First-principles data

Task: estimate the HSE06 result for the (010) Ge₅Te₄S surface [No. 44] (terminated by Ge over Te, from the bulk band edges).
Answer: surface ionization potential 4.41 eV

Task: estimate the r2SCAN with HSE06 band edges result for the V_Si defect in HP-clinoenstatite magnesium metasilicate.
Answer: no. of unpaired electrons for defect charge +2 0.00, no. of unpaired electrons for defect charge +1 1, no. of unpaired electrons for defect charge 0 0.00, no. of unpaired electrons for defect charge -1 1, no. of unpaired electrons for defect charge -2 0.00 and no. of unpaired electrons for defect charge -3 1

Q: What does r2SCAN+rVV10 give for UMnNaSe₄ [No. 74]?
A: The density of states at the Fermi level is 0.40 per eV per atom.

Q: What does r2SCAN+U give for RhCuAgO₄ [No. 74]?
A: The plasma energy is 1.68 eV, the rms band velocity at the Fermi level is 1.68 ×10⁵ m/s, the ρ0 × λ is 32.0 ×10⁻¹⁶ Ω m², the minimum unscreened plasma frequency is 1.19 eV, the plasma frequency along the direction where it is highest is 2.10 eV and the ρ × λ (best axis) is 20.6 ×10⁻¹⁶ Ω m².

Task: estimate the HSE06 + spin-orbit coupling result for electrons in PdIn6Ga2O8 [Fm-3m].
Answer: Seebeck coefficient (1e+18 cm⁻³ doping, 600 K) -382 μV/K, Seebeck coefficient (1e+19 cm⁻³ doping, 600 K) -194 μV/K and Seebeck coefficient (1e+20 cm⁻³ doping, 600 K) -67 μV/K

Task: estimate the r2SCAN+U result for NaNiF3 [Pnma].
Answer: total magnetic moment per atom 0.00 Bohr magnetons per atom
Measurements on NaNiF3 (phase not stated) find a saturation moment per atom of 0.0118 μB (in a saturating field, 77 K, weak ferromagnetic moment of canted antiferromagnet).

Q: What does r2SCAN with HSE06 band edges give for N on C's site in Cs2PtC2 [P-3m1] (in the growth that favours it most) (remark: further charges may be stable)?
A: The defect formation energy with EF halfway between the VBM and CBM is -0.14 eV.

Task: estimate the HSE06 result for sodium cobalt carbonophosphate (Na₃Co(CO₃)(PO₄)) [No. 4].
Answer: high-frequency dielectric constant ε∞ 2.49, index of refraction 1.58, birefringence 0.061, sub-gap reflectivity R 0.050 and electronic polarisability 11.9 Å³ per formula unit

Task: estimate the r2SCAN+rVV10 result for ThPbI₆ [No. 163].
Answer: mean Pb Bader volume 26.9 Å^3, mean Th Bader volume 23.1 Å^3 and mean I Bader volume 50.4 Å^3

Q: What does r²SCAN give for Ga₃PdCo₂ [No. 123]?
A: The interband ε2 at 0.5 eV is 37, the interband ε2 at 0.75 eV is 18, the interband ε2 at 1 eV is 9.8, the interband ε2 at 1.25 eV is 7.4, the interband ε2 at 1.5 eV is 8.1 and the interband ε2 at 2 eV is 11.

Q: What does HSE06 give for the F_O-Hᵢ complex in IGZO (InGaZnO₄) [No. 10] (ordered alloy phase) (remark: shallow levels aren't counted)?
A: The only thermodynamically stable charge state is 2 e.

Task: estimate the r²SCAN result for Cu₈Ge [No. 139].
Answer: calculated E_gap 0.00 eV

Q: What does r²SCAN give for Au₃Rb₅Cs₂O₂ [No. 139]?
A: The calculated E_gap is 0.58 eV.

Task: estimate the r2SCAN+U result for UK₂RbCl₆ [No. 146].
Answer: spin splitting between the valence band edges 3.37 eV and energy separation between the spin-up and spin-down conduction band minima 0.12 eV

Q: What does r2SCAN+rVV10 give for HgCu₂K₂Br₆ [No. 12]?
A: The bromine 4p occupation number per atom is 5.6 and the bromine 4p band centre (filled states only, valence band top at zero) is -3.04 eV.

Q: What does r²SCAN give for Ga₄Cu₃MgCa₂ [No. 115]?
A: The CIE 1976 lightness is 89, the a* coordinate in CIELAB color space is -6, the CIE 1976 b* coordinate is 22 and the CIELAB chroma C* is 23.